P-type carriers in AgAs₂ (space group No. 14) was studied in r2SCAN with spin–orbit coupling (remark: The undoped crystal's own electrons and holes change the coefficient by 10 μV/K or more up to 10¹⁸ per cm³ at 600 K and up to 10¹⁹ at 900 K, and the second set's often at heavier doping and lower temperature too. Those values, of which some even have their sign reversed, hang on the gap, and on giving electrons and holes the same relaxation time. r2SCAN usually makes a gap too narrow. HSE06 gives these bands a gap of 0.95 eV), where its Seebeck coefficient S at T = 900 K and doping concentration 1e+18 cm⁻³ equals -54 μV/K, its Seebeck coefficient S at T = 900 K and doping concentration 1e+19 cm⁻³ equals 313 μV/K, its Seebeck coefficient S at T = 900 K and doping concentration 1e+20 cm⁻³ equals 297 μV/K and its Seebeck coefficient S at T = 900 K and doping concentration 1e+21 cm⁻³ equals 130 μV/K.
Within HSE06 with spin–orbit coupling, CB electrons in BiMg₂O₆P (space group No. 63) is found to have a Seebeck coefficient S at T = 900 K and doping concentration 1e+18 cm⁻³ of -700 μV/K, a Seebeck coefficient S at T = 900 K and doping concentration 1e+19 cm⁻³ of -502 μV/K, a Seebeck coefficient S at T = 900 K and doping concentration 1e+20 cm⁻³ of -303 μV/K and a Seebeck coefficient S at T = 900 K and doping concentration 1e+21 cm⁻³ of -106 μV/K.
Holes in CaTiWO6 (space group P-31c) was studied in HSE06 with spin–orbit coupling, where its Seebeck coefficient S at T = 900 K and doping concentration 1e+18 cm⁻³ equals 857 μV/K, its Seebeck coefficient S at T = 900 K and doping concentration 1e+19 cm⁻³ equals 659 μV/K, its Seebeck coefficient S at T = 900 K and doping concentration 1e+20 cm⁻³ equals 460 μV/K and its Seebeck coefficient S at T = 900 K and doping concentration 1e+21 cm⁻³ equals 264 μV/K.
Within HSE06 with spin–orbit coupling, p-type carriers in In₂O₅As (space group No. 2) is found to have a Seebeck coefficient S at T = 900 K and doping concentration 1e+18 cm⁻³ of 790 μV/K, a Seebeck coefficient S at T = 900 K and doping concentration 1e+19 cm⁻³ of 592 μV/K, a Seebeck coefficient S at T = 900 K and doping concentration 1e+20 cm⁻³ of 393 μV/K and a Seebeck coefficient S at T = 900 K and doping concentration 1e+21 cm⁻³ of 196 μV/K.
Within r2SCAN with spin–orbit coupling, p-type carriers in In₄GeS₄ (space group No. 205) is found to have a Seebeck coefficient S at T = 900 K and doping concentration 1e+18 cm⁻³ of 702 μV/K, a Seebeck coefficient S at T = 900 K and doping concentration 1e+19 cm⁻³ of 504 μV/K, a Seebeck coefficient S at T = 900 K and doping concentration 1e+20 cm⁻³ of 307 μV/K and a Seebeck coefficient S at T = 900 K and doping concentration 1e+21 cm⁻³ of 119 μV/K.
CB electrons in AgCaAsO₄ (space group No. 63) was studied in r2SCAN with spin–orbit coupling, where its Seebeck coefficient S at T = 900 K and doping concentration 1e+18 cm⁻³ equals -516 μV/K, its Seebeck coefficient S at T = 900 K and doping concentration 1e+19 cm⁻³ equals -320 μV/K and its Seebeck coefficient S at T = 900 K and doping concentration 1e+20 cm⁻³ equals -142 μV/K.
Within HSE06 with spin–orbit coupling, electrons in AgCuS (space group Cmcm) is found to have a Seebeck coefficient S at T = 900 K and doping concentration 1e+18 cm⁻³ of -656 μV/K, a Seebeck coefficient S at T = 900 K and doping concentration 1e+19 cm⁻³ of -481 μV/K, a Seebeck coefficient S at T = 900 K and doping concentration 1e+20 cm⁻³ of -293 μV/K and a Seebeck coefficient S at T = 900 K and doping concentration 1e+21 cm⁻³ of -124 μV/K.
CB electrons in sodium diselenide (space group No. 194) was studied in r2SCAN with spin–orbit coupling (remark: The undoped crystal's own electrons and holes change the coefficient by 10 μV/K or more up to 10¹⁸ per cm³ at 900 K, and the second set's often at heavier doping and lower temperature too. Those values hang on the gap, and on giving electrons and holes the same relaxation time. r2SCAN usually makes a gap too narrow. HSE06 gives these bands a gap of 1.27 eV), where its Seebeck coefficient S at T = 900 K and doping concentration 1e+18 cm⁻³ equals -356 μV/K, its Seebeck coefficient S at T = 900 K and doping concentration 1e+19 cm⁻³ equals -330 μV/K and its Seebeck coefficient S at T = 900 K and doping concentration 1e+20 cm⁻³ equals -167 μV/K.
CB electrons in stannite InZn₂CuS₄ (space group No. 121) was studied in r2SCAN with spin–orbit coupling, where its Seebeck coefficient S at T = 900 K and doping concentration 1e+18 cm⁻³ equals -417 μV/K, its Seebeck coefficient S at T = 900 K and doping concentration 1e+19 cm⁻³ equals -227 μV/K and its Seebeck coefficient S at T = 900 K and doping concentration 1e+20 cm⁻³ equals -85 μV/K.
P-type carriers in GaCaGe (space group No. 194) was studied in r2SCAN with spin–orbit coupling (remark: The undoped crystal's own electrons and holes change the coefficient by 10 μV/K or more up to 10²¹ per cm³ at 300 K, up to 10²¹ at 600 K and up to 10²¹ at 900 K, and the second set's often at heavier doping and lower temperature too. Those values, of which some even have their sign reversed, hang on the overlap, and on giving electrons and holes the same relaxation time. r2SCAN can close a real gap. HSE06 gives these bands no gap), where its Seebeck coefficient S at T = 900 K and doping concentration 1e+18 cm⁻³ equals -43 μV/K, its Seebeck coefficient S at T = 900 K and doping concentration 1e+19 cm⁻³ equals -43 μV/K, its Seebeck coefficient S at T = 900 K and doping concentration 1e+20 cm⁻³ equals -42 μV/K and its Seebeck coefficient S at T = 900 K and doping concentration 1e+21 cm⁻³ equals -31 μV/K.
Within HSE06 with spin–orbit coupling, electrons in BiAs2S4 (space group P1) is found to have a Seebeck coefficient S at T = 900 K and doping concentration 1e+18 cm⁻³ of -672 μV/K, a Seebeck coefficient S at T = 900 K and doping concentration 1e+19 cm⁻³ of -478 μV/K, a Seebeck coefficient S at T = 900 K and doping concentration 1e+20 cm⁻³ of -282 μV/K and a Seebeck coefficient S at T = 900 K and doping concentration 1e+21 cm⁻³ of -99 μV/K.
Within HSE06 with spin–orbit coupling, electrons in Cd3(BO3)2 (space group Pnnm) is found to have a Seebeck coefficient S at T = 900 K and doping concentration 1e+18 cm⁻³ of -514 μV/K, a Seebeck coefficient S at T = 900 K and doping concentration 1e+19 cm⁻³ of -318 μV/K and a Seebeck coefficient S at T = 900 K and doping concentration 1e+20 cm⁻³ of -140 μV/K.
CB electrons in CuHoGe (space group No. 194) was studied in r2SCAN with spin–orbit coupling (remark: The undoped crystal's own electrons and holes change the coefficient by 10 μV/K or more up to 10²¹ per cm³ at 300 K, up to 10²¹ at 600 K and up to 10²¹ at 900 K, and the second set's often at heavier doping and lower temperature too. Those values hang on the overlap, and on giving electrons and holes the same relaxation time. r2SCAN can close a real gap. In the DFT code and without spin-orbit coupling, HSE06 gives these bands no gap), where its Seebeck coefficient S at T = 900 K and doping concentration 1e+18 cm⁻³ equals -33 μV/K, its Seebeck coefficient S at T = 900 K and doping concentration 1e+19 cm⁻³ equals -33 μV/K, its Seebeck coefficient S at T = 900 K and doping concentration 1e+20 cm⁻³ equals -34 μV/K and its Seebeck coefficient S at T = 900 K and doping concentration 1e+21 cm⁻³ equals -40 μV/K.
Within r2SCAN with spin–orbit coupling, CB electrons in Tc₂P₃ (space group No. 12) (remark: The undoped crystal's own electrons and holes change the coefficient by 10 μV/K or more up to 10²¹ per cm³ at 300 K, up to 10²¹ at 600 K and up to 10²¹ at 900 K, and the second set's often at heavier doping and lower temperature too. Those values, of which some even have their sign reversed, hang on the overlap, and on giving electrons and holes the same relaxation time. r2SCAN can close a real gap. HSE06 gives these bands no gap) is found to have a Seebeck coefficient S at T = 900 K and doping concentration 1e+18 cm⁻³ of 6 μV/K, a Seebeck coefficient S at T = 900 K and doping concentration 1e+19 cm⁻³ of 6 μV/K, a Seebeck coefficient S at T = 900 K and doping concentration 1e+20 cm⁻³ of 6 μV/K and a Seebeck coefficient S at T = 900 K and doping concentration 1e+21 cm⁻³ of 4 μV/K.
Holes in BaHfS3 (space group Pnma) was studied in r2SCAN with spin–orbit coupling, where its Seebeck coefficient S at T = 900 K and doping concentration 1e+18 cm⁻³ equals 802 μV/K, its Seebeck coefficient S at T = 900 K and doping concentration 1e+19 cm⁻³ equals 608 μV/K, its Seebeck coefficient S at T = 900 K and doping concentration 1e+20 cm⁻³ equals 410 μV/K and its Seebeck coefficient S at T = 900 K and doping concentration 1e+21 cm⁻³ equals 219 μV/K.
Within r2SCAN with spin–orbit coupling, holes in Rb3PdH5 (space group P4/mbm) is found to have a Seebeck coefficient S at T = 900 K and doping concentration 1e+18 cm⁻³ of 660 μV/K, a Seebeck coefficient S at T = 900 K and doping concentration 1e+19 cm⁻³ of 462 μV/K, a Seebeck coefficient S at T = 900 K and doping concentration 1e+20 cm⁻³ of 268 μV/K and a Seebeck coefficient S at T = 900 K and doping concentration 1e+21 cm⁻³ of 101 μV/K.
Electrons in petedunnite (CaZnSi2O6) (space group C2/c) was studied in HSE06 with spin–orbit coupling, where its Seebeck coefficient S at T = 900 K and doping concentration 1e+18 cm⁻³ equals -523 μV/K, its Seebeck coefficient S at T = 900 K and doping concentration 1e+19 cm⁻³ equals -327 μV/K and its Seebeck coefficient S at T = 900 K and doping concentration 1e+20 cm⁻³ equals -146 μV/K.
Within r2SCAN with spin–orbit coupling, CB electrons in gold(III) oxide (space group No. 43) (remark: The undoped crystal's own electrons and holes change the coefficient by 10 μV/K or more up to 10¹⁸ per cm³ at 900 K, and the second set's often at heavier doping and lower temperature too. Those values hang on the gap, and on giving electrons and holes the same relaxation time. r2SCAN usually makes a gap too narrow. HSE06 gives these bands a gap of 2.47 eV) is found to have a Seebeck coefficient S at T = 900 K and doping concentration 1e+18 cm⁻³ of -704 μV/K, a Seebeck coefficient S at T = 900 K and doping concentration 1e+19 cm⁻³ of -540 μV/K, a Seebeck coefficient S at T = 900 K and doping concentration 1e+20 cm⁻³ of -345 μV/K and a Seebeck coefficient S at T = 900 K and doping concentration 1e+21 cm⁻³ of -162 μV/K.
CB electrons in beta-arsenic telluride (space group No. 166) was studied in HSE06 with spin–orbit coupling, where its Seebeck coefficient S at T = 900 K and doping concentration 1e+18 cm⁻³ equals -101 μV/K, its Seebeck coefficient S at T = 900 K and doping concentration 1e+19 cm⁻³ equals -226 μV/K, its Seebeck coefficient S at T = 900 K and doping concentration 1e+20 cm⁻³ equals -232 μV/K and its Seebeck coefficient S at T = 900 K and doping concentration 1e+21 cm⁻³ equals -121 μV/K.
Within r2SCAN with spin–orbit coupling, CB electrons in indium niobate (space group No. 12) is found to have a Seebeck coefficient S at T = 900 K and doping concentration 1e+18 cm⁻³ of -805 μV/K, a Seebeck coefficient S at T = 900 K and doping concentration 1e+19 cm⁻³ of -606 μV/K, a Seebeck coefficient S at T = 900 K and doping concentration 1e+20 cm⁻³ of -408 μV/K and a Seebeck coefficient S at T = 900 K and doping concentration 1e+21 cm⁻³ of -207 μV/K.
Within r2SCAN with spin–orbit coupling, p-type carriers in AlBiBr₆ (space group No. 2) is found to have a Seebeck coefficient S at T = 900 K and doping concentration 1e+18 cm⁻³ of 773 μV/K, a Seebeck coefficient S at T = 900 K and doping concentration 1e+19 cm⁻³ of 575 μV/K, a Seebeck coefficient S at T = 900 K and doping concentration 1e+20 cm⁻³ of 377 μV/K and a Seebeck coefficient S at T = 900 K and doping concentration 1e+21 cm⁻³ of 179 μV/K.
Within r2SCAN with spin–orbit coupling, electrons in Er2Mo2C3 (space group C2/m) (remark: The undoped crystal's own electrons and holes change the coefficient by 10 μV/K or more up to 10²⁰ per cm³ at 300 K, up to 10²¹ at 600 K and up to 10²¹ at 900 K, and the second set's often at heavier doping and lower temperature too. Those values hang on the overlap, and on giving electrons and holes the same relaxation time. r2SCAN can close a real gap) is found to have a Seebeck coefficient S at T = 900 K and doping concentration 1e+18 cm⁻³ of -15 μV/K, a Seebeck coefficient S at T = 900 K and doping concentration 1e+19 cm⁻³ of -15 μV/K, a Seebeck coefficient S at T = 900 K and doping concentration 1e+20 cm⁻³ of -16 μV/K and a Seebeck coefficient S at T = 900 K and doping concentration 1e+21 cm⁻³ of -19 μV/K.
Holes in YAlWO6 (space group P-31c) was studied in r2SCAN with spin–orbit coupling, where its Seebeck coefficient S at T = 900 K and doping concentration 1e+18 cm⁻³ equals 861 μV/K, its Seebeck coefficient S at T = 900 K and doping concentration 1e+19 cm⁻³ equals 663 μV/K, its Seebeck coefficient S at T = 900 K and doping concentration 1e+20 cm⁻³ equals 464 μV/K and its Seebeck coefficient S at T = 900 K and doping concentration 1e+21 cm⁻³ equals 268 μV/K.
Holes in In2SiTe6 (space group C2/c) was studied in r2SCAN with spin–orbit coupling (remark: The undoped crystal's own electrons and holes change the coefficient by 10 μV/K or more up to 10¹⁹ per cm³ at 900 K, and the second set's often at heavier doping and lower temperature too. Those values, of which some even have their sign reversed, hang on the gap, and on giving electrons and holes the same relaxation time. r2SCAN usually makes a gap too narrow. HSE06 gives these bands a gap of 1.22 eV), where its Seebeck coefficient S at T = 900 K and doping concentration 1e+18 cm⁻³ equals -60 μV/K, its Seebeck coefficient S at T = 900 K and doping concentration 1e+19 cm⁻³ equals 455 μV/K, its Seebeck coefficient S at T = 900 K and doping concentration 1e+20 cm⁻³ equals 327 μV/K and its Seebeck coefficient S at T = 900 K and doping concentration 1e+21 cm⁻³ equals 132 μV/K.